Calculated properties

crystal, space group, theory, remark, result
monoclinic YZrO3, "C2, #5", r2SCAN meta-GGA, -, bulk elastic modulus 168 GPa
rhombohedral Cs4MgCl6, "R-3c, #167", r2SCAN+rVV10 shifted to the HSE06 gap, -, ordinary index n_o at 589 nm (E ⊥ c) 1.64; index of refraction along c at a wavelength of 589 nm 1.65
tetragonal Ba2ZnO2F2, "I4/mmm, #139", r2SCAN meta-GGA, -, per-atom electron population of the occupied F(2p) states 5.7; barycentre of the filled part of the F 2p band referenced to the valence band edge E_v -5.64 eV
trigonal NaCu3O2, "P-3m1, #164", MACE-MPA-0 (machine-learned potential), -, cell volume per atom 16.8 Å³ per atom
"F-43m AlSb(100)/F-43m CdSe(100) stack, lattice match 3", -, r2SCAN+rVV10 with HSE06 band edges, this method missed its lab check, conduction band offset (AlSb relative to CdSe) 0.99 eV
orthorhombic Cu2InVSe4, "Ama2, #40", r2SCAN meta-GGA, -, energy above hull (E_hull) 115 meV/atom; atomization energy per atom 3.66 eV per atom; ρ 5.09 g/cm^3
orthorhombic Dy3Ir3Ga8, "Immm, #71", r2SCAN meta-GGA, -, ρλ product along the least favorable axis 35.3 ×10⁻¹⁶ Ω m²
monoclinic BaCuFeF7, "Cc, #9", r2SCAN+U and HSE06, -, electronic contribution to the dielectric constant 2.51; ε_ion 8.15; n 1.58; double refraction 0.027; optical reflectivity at photon energies below E_g 0.051; electronic polarisability 10.5 Å³ per formula unit